{"compound": "TiPtZn", "space_group": "P-3m1", "method": "r2SCAN meta-GGA", "absorption of a small sphere in water (400 to 700 nm) [μm²/μm³]": 17, "absorption of a small sphere in water (700 to 1350 nm) [μm²/μm³]": 4.4}
{"compound": "Y-Pd-Cu compound Y₄Pd₂Cu", "space_group": "#166", "method": "r2SCAN meta-GGA", "absorption of a small sphere in water (400 to 700 nm) [μm²/μm³]": 33, "absorption of a small sphere in water (700 to 1350 nm) [μm²/μm³]": 6.5}
{"compound": "La₂Cu₄Ge₃As", "space_group": "#99", "method": "r2SCAN meta-GGA", "absorption of a small sphere in water (400 to 700 nm) [μm²/μm³]": 14, "absorption of a small sphere in water (700 to 1350 nm) [μm²/μm³]": 6.2}
{"compound": "SrMg2Zn3", "space_group": "Cmcm", "method": "r2SCAN meta-GGA", "absorption of a small sphere in water (400 to 700 nm) [μm²/μm³]": 15, "absorption of a small sphere in water (700 to 1350 nm) [μm²/μm³]": 3.9}
{"compound": "η-Ti3N2", "space_group": "R-3m", "method": "r2SCAN meta-GGA", "absorption of a small sphere in water (400 to 700 nm) [μm²/μm³]": 19, "absorption of a small sphere in water (700 to 1350 nm) [μm²/μm³]": 4.5}
{"compound": "MoSi2-type Ti₂Zn", "method": "r2SCAN meta-GGA", "absorption of a small sphere in water (400 to 700 nm) [μm²/μm³]": 15, "absorption of a small sphere in water (700 to 1350 nm) [μm²/μm³]": 3.7}
{"compound": "Cr-Fe compound CrFe₃", "space_group": "#223", "method": "r2SCAN meta-GGA", "absorption of a small sphere in water (400 to 700 nm) [μm²/μm³]": 11, "absorption of a small sphere in water (700 to 1350 nm) [μm²/μm³]": 2.7}
{"compound": "Ca-Ag compound Ca₂Ag", "space_group": "#189", "method": "r2SCAN meta-GGA", "absorption of a small sphere in water (400 to 700 nm) [μm²/μm³]": 60, "absorption of a small sphere in water (700 to 1350 nm) [μm²/μm³]": 4.8}
{"compound": "Rh-Ir-Pt compound RhIrPt", "space_group": "#107", "method": "r2SCAN meta-GGA", "absorption of a small sphere in water (400 to 700 nm) [μm²/μm³]": 7.3, "absorption of a small sphere in water (700 to 1350 nm) [μm²/μm³]": 1.6}
{"compound": "Zr-Au-In compound ZrAuIn₂", "space_group": "#123", "method": "r2SCAN meta-GGA", "absorption of a small sphere in water (400 to 700 nm) [μm²/μm³]": 11, "absorption of a small sphere in water (700 to 1350 nm) [μm²/μm³]": 5.9}
{"compound": "Zr-Nb-Ga compound ZrNbGa₆", "space_group": "#123", "method": "r2SCAN meta-GGA", "absorption of a small sphere in water (400 to 700 nm) [μm²/μm³]": 6.3, "absorption of a small sphere in water (700 to 1350 nm) [μm²/μm³]": 3.2}
{"compound": "Ba-Ni-Ga compound BaNiGa", "space_group": "#12", "method": "r2SCAN+rVV10", "absorption of a small sphere in water (400 to 700 nm) [μm²/μm³]": 26, "absorption of a small sphere in water (700 to 1350 nm) [μm²/μm³]": 7.6}